{"compound": "copper aluminum chromium selenide (CuAl2Cr3Se8)", "space_group": "R3m, #160", "method": "r²SCAN and PBEsol+U", "remark": "signs depend on the cell's orientation", "piezoelectric constant d15 [pC/N]": 1.7, "piezoelectric constant d22 [pC/N]": 0.6, "piezoelectric constant d31 [pC/N]": 0.7, "piezoelectric constant d33 [pC/N]": -1.1}
{"compound": "K3CrPu3S8", "space_group": "R-3m", "method": "r²SCAN+rVV10", "modulus of the chromium nuclear quadrupole coupling e²Qq/h [MHz]": 1.80, "highest-frequency Cr NQR line [MHz]": 0.901}
{"compound": "manganese chromium titanium selenide (MnCr2TiSe6)", "space_group": "R3, #146", "method": "r2SCAN meta-GGA", "in-plane electron effective mass m*_ab [m0]": 2.2, "m_e*[001] [m0]": 1.7}
{"compound": "magnesium nickel oxide (Mg2NiO3)", "space_group": "Immm, #71", "system": "-1.5% uniaxial strain along [100], other dimensions held", "method": "HSE06 hybrid DFT", "magnetic moment per atom [μB per atom]": 0.00}
{"compound": "gadolinium tin sulfide (Gd2SnS5)", "space_group": "Pbam, #55", "method": "r2SCAN meta-GGA", "AFM ordering temperature (T_N) [K]": 16, "magnetic transition temperature from mean-field theory (MFT) [K]": 21, "Weiss constant θ [K]": -14, "total magnon bandwidth W_mag [meV]": 1.7, "maximum magnon velocity v_max [km s⁻¹]": 0.74, "spin-wave velocity along the slowest direction [km s⁻¹]": 0.47}
{"compound": "Zn0.25Mn0.75V2O4", "space_group": "I41/a", "system": "random alloy", "method": "HSE06 hybrid DFT", "calculated E_g [eV]": 2.52}
{"compound": "Ru2ZnSi", "space_group": "Cmcm", "method": "r2SCAN meta-GGA", "plasma energy [eV]": 5.57, "rms band velocity at the Fermi level [×10⁵ m/s]": 4.33, "figure of merit ρ_0λ [×10⁻¹⁶ Ω m²]": 7.66, "lowest plasma frequency ω_p [eV]": 5.19, "maximum plasma frequency [eV]": 5.84, "product of bulk resistivity and mean free path (ρ_0λ) along the optimal axis [×10⁻¹⁶ Ω m²]": 6.90}
{"compound": "C14H18CuN4O14", "space_group": "P-1, #2", "method": "r²SCAN+rVV10", "density of states effective mass for electrons [m0]": 14, "effective DOS N_c (T = 300 K) [cm^-3]": 1.3e+21, "energy separation to the next conduction band of the same spin [eV]": 1.03, "ΔE from CBM to opposite-spin CBM [eV]": 1.06, "m_h* (DOS) [m0]": 10, "valence band effective density of states N_v at room temperature [cm^-3]": 8.3e+20}
{"compound": "intermetallic Mg3TiNi4", "space_group": "P4/mmm, #123", "method": "r2SCAN meta-GGA", "volume [Å³ per atom]": 13.8}
{"compound": "lead uranate (PbUO4)", "space_group": "Pbcm, #57", "system": "at 300 K", "method": "r2SCAN meta-GGA", "κ-weighted median phonon group velocity for transport along the least conductive direction [km s⁻¹]": 1.3, "median phonon lifetime (heat-carrying modes, minimum-κ direction) [ps]": 2.7}
{"compound": "Mg6Si2N", "space_group": "Fm-3m, #225", "method": "r2SCAN meta-GGA", "Si 3p partial density of states at the Fermi level per eV per Si atom": 1.25, "N 2p partial density of states at the Fermi level per eV per N atom": 0.19}
{"compound": "barium arsenide (BaAs3)", "space_group": "C2/m, #12", "system": "+1.6% biaxial strain in the (001) plane, other dimensions held", "method": "r2SCAN meta-GGA", "remark": "without LO-TO splitting", "highest Γ-point phonon frequency [cm-1]": 247}
{"compound": "intermetallic Y4PtZn", "space_group": "F-43m, #216", "method": "r2SCAN meta-GGA", "⟨V_Bader⟩(Y) [Å^3]": 20.8, "⟨V_Bader⟩(Pt) [Å^3]": 36.4, "⟨V_Bader⟩(Zn) [Å^3]": 31.6}
{"compound": "Zr3Pd4As4", "space_group": "Pm", "system": "electrons", "method": "r²SCAN+SOC", "remark": "The undoped crystal's own electrons and holes change the coefficient by 10 μV/K or more up to 10²¹ per cm³ at 300 K, up to 10²¹ at 600 K and up to 10²¹ at 900 K, and the second set's often at heavier doping and lower temperature too. Those values, of which some even have their sign reversed, hang on the overlap, and on giving electrons and holes the same relaxation time. r2SCAN can close a real gap. HSE06 gives these bands no gap", "(S²σ/τ)_max at room temperature [×10¹⁰ W/(m K² s)]": 0.74, "(S²σ/τ)_max at T = 600 K [×10¹⁰ W/(m K² s)]": 2.3, "(S²σ/τ)_max at T = 900 K [×10¹⁰ W/(m K² s)]": 2.3}
{"compound": "sodium closo-dodecaborate (Na2B12H12)", "space_group": "P21/c, #14", "method": "r2SCAN meta-GGA", "high-frequency edge of the phonon DOS [cm-1]": 2602, "DOS-weighted average phonon frequency ω_av [cm-1]": 983, "T_D derived from the average phonon frequency [K]": 1886, "largest gap in the phonon spectrum [cm-1]": 1419, "zero-point energy (ZPE) [meV atom⁻¹]": 182.8, "c_V(298 K) [J g⁻¹ K⁻¹]": 1.30}
{"compound": "intermetallic Zr5Zn4", "space_group": "P63/mcm, #193", "method": "r2SCAN meta-GGA", "magnetic moment per atom [μB per atom]": 0.00}
{"compound": "bismuth ruthenium iron oxide (Bi2RuFeO6)", "space_group": "P4/mmm, #123", "method": "optB86b-vdW+U+SOC", "magnetic moment per atom [μB per atom]": 0.61}
{"compound": "intermetallic PtRh2", "space_group": "P-3m1, #164", "method": "r²SCAN+rVV10", "mean density of states in a window of roughly ±0.2 eV centred on E_F [states/eV per atom]": 1.523, "mean magnitude of the group velocity on the Fermi surface [10⁵ m/s]": 4.146}
{"compound": "intermetallic Y6Mg23Pt", "space_group": "Fm-3m, #225", "method": "r2SCAN meta-GGA", "imaginary part of the interband dielectric function at 3 eV": 7.8, "imaginary part of the interband dielectric function at 5 eV": 3.0}
{"compound": "Ho2Cu(SO4)2(TeO3)2", "space_group": "P-1", "method": "HSE06 hybrid DFT", "remark": "4f levels left out", "calculated E_g [eV]": 4.33}
{"compound": "4Hb-TaS2", "space_group": "P63/mmc", "system": "+1% biaxial strain in the (0001) plane", "method": "vdW-DF3-opt1", "mean density of states in a window of roughly ±0.4 eV centred on E_F [states/eV per atom]": 0.537, "elastic strain energy [meV atom⁻¹]": 2.733, "mean in-plane stress (negative in compression) [GPa]": 2.385}
{"compound": "zinc vanadium oxide (Zn2VO4)", "space_group": "C2/m, #12", "method": "r²SCAN+U", "zinc electric field gradient (V_zz) [×10²¹ V/m²]": -7.61, "EFG asymmetry (Zn)": 0.76, "modulus of the zinc nuclear quadrupole coupling e²Qq/h [MHz]": 22.4, "highest-frequency Zn NQR line [MHz]": 6.18, "vanadium electric field gradient (V_zz) [×10²¹ V/m²]": 3.65, "EFG asymmetry (V)": 0.63}
{"compound": "ordered SnS0.5Te0.5", "space_group": "Pmc21, #26", "system": "Cl replacing Te, 1 in 8", "method": "DFT (PBEsol)", "substitutional energy [eV]": -0.48}
{"compound": "In2AsSe", "space_group": "R-3m, #166", "method": "r2SCAN meta-GGA", "⟨V_Bader⟩(In) [Å^3]": 19.7, "⟨V_Bader⟩(As) [Å^3]": 26.5, "⟨V_Bader⟩(Se) [Å^3]": 29.1}
{"compound": "calcium metatantalate (CaTa2O6)", "space_group": "P4/mmm, #123", "method": "GAM", "lowest ω_opt(Γ) (< 0 if imaginary) [cm-1]": -139.6, "mean electronic dielectric constant ε_∞": 5.160, "directionally averaged long-wavelength refractive index": 2.272, "linear birefringence (e-ray index minus o-ray index)": -0.005}
{"compound": "ordered Zr0.75Ti0.25Fe2", "space_group": "R3m, #160", "method": "r2SCAN meta-GGA", "formation energy [eV/atom]": -0.20}
{"compound": "C12H12CuN2O6S", "space_group": "C2/c, #15", "method": "r²SCAN+rVV10", "modulus of the copper nuclear quadrupole coupling e²Qq/h [MHz]": 63.2, "highest-frequency Cu NQR line [MHz]": 31.6, "sulfur electric field gradient (V_zz) [×10²¹ V/m²]": -2.04, "EFG asymmetry (S)": 0.83, "modulus of the sulfur nuclear quadrupole coupling e²Qq/h [MHz]": 3.42, "highest-frequency S NQR line [MHz]": 1.90}
{"compound": "K2AlF5·H2O", "space_group": "Cmcm", "system": "F on O's site, in the growth that favours it most", "method": "r²SCAN with HSE06 band edges", "defect formation energy at mid-gap [eV]": 1.80}
{"compound": "intermetallic MgYAu2Cd2", "space_group": "P-3m1, #164", "system": "+0.5% biaxial strain in the (0001) plane", "method": "HSE12", "lowest ω_opt(Γ) (< 0 if imaginary) [cm-1]": 49.75}
{"compound": "barium lanthanum tantalum oxide (Ba2LaTaO6)", "space_group": "C2/m, #12", "method": "r2SCAN meta-GGA", "occupation n_5d per Ta atom": 2.4, "VBM-referenced center of mass of the occupied Ta 5d partial DOS [eV]": -2.96, "occupation n_2p per O atom": 5.0, "VBM-referenced center of mass of the occupied O 2p partial DOS [eV]": -1.50}
{"compound": "intermetallic CaHgSn", "space_group": "P63/mmc, #194", "method": "HSE06 hybrid DFT", "remark": "doubtful: it relaxed to a cell whose proportions differ from the given one's by over 8%", "mean density of states in a window of roughly ±0.2 eV centred on E_F [states/eV per atom]": 0.165}
{"compound": "strontium calcium palladium antimonide (Sr2CaPd4Sb3)", "space_group": "P-4m2, #115", "method": "r2SCAN meta-GGA", "reflectivity for light of wavelength 450 nm [%]": 34, "reflectivity for light of wavelength 550 nm [%]": 43, "reflectivity for light of wavelength 633 nm [%]": 49, "reflectivity for light of wavelength 650 nm [%]": 49}